DFT results

1. tetragonal CuZn₂ (space group P4/nmm): PBEsol unit-cell volume (6 atoms) 77.69 Å³
2. SnGeO4 (space group Cmmm): PET-MAD-S 1.6 (machine-learned potential) unit-cell volume 128.2 Å³, number of formula units Z 2, volume per atom 10.68 Å³
3. triclinic As₃InPd₃ (space group P1): r2SCAN+rVV10 unit-cell volume 508.2 Å³, number of atoms in the cell 28, volume per atom 18.15 Å³
4. trigonal S₄SnZr (space group P-3m1): PBE+D3(BJ) unit-cell volume (Z = 1) 132.7 Å³
5. triclinic F₃₂Ge₇Hf₃TcTi (space group P1): r2SCAN+rVV10 unit-cell volume 623.9 Å³, number of atoms in the cell 44, volume per atom 14.18 Å³
6. monoclinic BaF₆MgV (space group C2/c): r2SCAN+U unit-cell volume 973.4 Å³, number of atoms in the cell 72
7. ErFeIr (space group Imma): r²SCAN unit-cell volume 202.6 Å³, number of formula units Z 4
8. monoclinic C₁₀H₁₂Br₄N₂Pb (space group C2/m): r2SCAN+rVV10 unit-cell volume (116 atoms) 1522 Å³
9. tetragonal AlMo₂TaW₂ (space group I4/mmm): HSE06 unit-cell volume (24 atoms) 379.8 Å³
10. triclinic H₂LiNaSe₂ (space group P1): PBEsol unit-cell volume (6 atoms) 121.7 Å³
11. SrCaNI (space group R3m): PBEsol unit-cell volume (hexagonal axes, Z = 3) 288.8 Å³
12. rhombohedral Fe₃MoNb₂ (space group R-3m): HISS unit-cell volume (hexagonal axes) 240.9 Å³, number of atoms in the cell 18
13. cubic CNpTc₃ (space group Pm-3m): r²SCAN unit-cell volume (Z = 1) 72.25 Å³
14. AgInSnSe4 (space group Imma): r²SCAN unit-cell volume 732.4 Å³, number of atoms in the cell 28
15. Mg2Hg8SeS9 (space group P1): r2SCAN+rVV10 unit-cell volume (20 atoms) 445.0 Å³
16. monoclinic GeNi₃PtSi₃ (space group Pm): PET-OMat-S (machine-learned potential) unit-cell volume (Z = 1) 106.8 Å³, volume per atom 13.36 Å³
17. orthorhombic C₂NiTb (space group Amm2): r²SCAN unit-cell volume 97.44 Å³, number of atoms in the cell 8, volume per atom 12.18 Å³
18. orthorhombic AuPt (space group Cmmm): PET-OMAD-S (machine-learned potential) unit-cell volume 64.35 Å³, number of formula units Z 2, volume per atom 16.09 Å³
19. orthorhombic As₂BeSi (space group Pmc2₁): r2SCANh unit-cell volume 150.6 Å³, number of formula units Z 2
20. K2CuCl (space group Cmcm): LDA unit-cell volume 468.3 Å³, number of formula units Z 4
21. 1T-Se₂Sn: LDA unit-cell volume 73.92 Å³, number of formula units Z 1
22. 1T-TiTe2 (space group P-3m1): HSE06 unit-cell volume 87.51 Å³, number of formula units Z 1
23. orthorhombic Mn₂RbScTe₄ (space group Cmme): r2SCAN+rVV10 unit-cell volume 1197 Å³, number of formula units Z 4
24. cubic Be₄O₇Te (space group F-43m): HSE06 unit-cell volume 433.0 Å³, number of formula units Z 4
25. tetragonal B₄O₈Ti (space group I-42m): HSE06 unit-cell volume (26 atoms) 401.7 Å³, volume per atom 15.45 Å³
26. 3C-AlN: r²SCAN unit-cell volume 83.44 Å³, number of formula units Z 4
27. hexagonal GaNi₂Sc (space group P6₃/mmc): PBE unit-cell volume (Z = 2) 117.3 Å³
28. monoclinic BrInS (space group P2₁/m): r²SCAN unit-cell volume (6 atoms) 167.0 Å³, volume per atom 27.83 Å³
29. Sc5CuSe2S6 (space group R3m): PET-MAD-S 1.6 (machine-learned potential) unit-cell volume (hexagonal axes) 919.1 Å³, number of atoms in the cell 42, volume per atom 21.88 Å³
30. rhombohedral As₃Co₄Sb₉ (space group R3): r2SCAN+rVV10 unit-cell volume (hexagonal axes) 1028 Å³, number of formula units Z 3, volume per atom 21.42 Å³
31. monoclinic SbScTe₃ (space group P2₁/m): r2SCAN+rVV10 unit-cell volume (Z = 2) 323.5 Å³
32. orthorhombic InNaO₆Te₂ (space group Pbca): vdW-DF3-opt2 unit-cell volume (80 atoms) 1197 Å³